Calculated properties

Task: estimate the DFT-PBEsol result for orthorhombic potassium sodium gold oxide (KNa2AuO2) (space group #58).
Answer: conventional cell volume (Z = 2) 214.9 Å³

Task: estimate the DFT-PBEsol result for Ni2AuIn2 (space group P3m1).
Answer: conventional cell volume (5 atoms) 82.95 Å³

Q: What does DFT-PBEsol give for rhombohedral lithium iridium sulfide (LiIrS2) (space group #166)?
A: The conventional cell volume (hexagonal axes) is 188.5 Å³, the number of atoms in the cell is 12 and the volume per atom is 15.71 Å³.

Task: estimate the rev-vdW-DF2 result for α-PbO2-type GeO2.
Answer: conventional cell volume 115.0 Å³, number of formula units Z 4 and volume per atom 9.587 Å³

Task: estimate the DFT-r2SCAN result for SrGa2Te4 (space group I422).
Answer: conventional cell volume 469.4 Å³ and number of formula units Z 2

Task: estimate the DFT-PBEsol result for orthorhombic AgCu3 intermetallic (space group #59).
Answer: conventional cell volume 101.7 Å³, number of formula units Z 2 and volume per atom 12.71 Å³

Q: What does PET-OMat-S (machine-learned potential) give for cubic TaFe2 intermetallic (space group #227)?
A: The conventional cell volume is 314.0 Å³ and the number of formula units Z is 8.

Q: What does r²SCAN+U give for orthorhombic vanadium oxide (VO) (space group #59)?
A: The conventional cell volume is 40.04 Å³, the number of formula units Z is 2 and the volume per atom is 10.01 Å³.